Computed values

formula & space group & case & method & Bethe-Salpeter binding energy E_b of the first singlet exciton [eV] & energy separation from S_1 to the first bright excitonic state [meV] & energy difference ΔE between the first non-dark singlet state and the lowest singlet state [meV] & first bright exciton's total oscillator strength [per nm³] & first bright exciton's oscillator strength in its most strongly absorbed polarisation [per nm³] & ΔE_ST [meV] \\
\hline
AlIrCl6 & C2 & gap: HSE06 & the Bethe-Salpeter equation (on r2SCAN's bands) & 1.999 & 1496 & 609 & 0.30 & 0.4 & 405.0 \\